Crystal; Space group; Functional; Remark; CBM effective mass [m₀]
Pb2HgSe2Te; P-3m1; r2SCAN-L; doubtful: the gap is so narrow that the bands may be inverted; 0.19
Cs3CrF6; C2/m; r2SCAN+U; -; 5.70
zinc-blende BeS; -; optPBE-vdW; -; 0.38
cubic perovskite AgNiF3; Pm-3m; DFT-PBEsol; -; 0.44